Computed values

Compound	Space group	Theory	Remark	E_f [eV/atom]
S2SeTeZr2	P3m1	r²SCAN+rVV10	-	-1.58
HfZrTi2N4	Pmmm	r²SCAN+D3(BJ)-ATM	doubtful: it includes the strain energy of another functional's geometry	-1.94
YFe3RhAs12	R-3	DFT-r2SCAN	-	-0.38
BrGeN	Pca2_1	DFT-r2SCAN	-	-0.36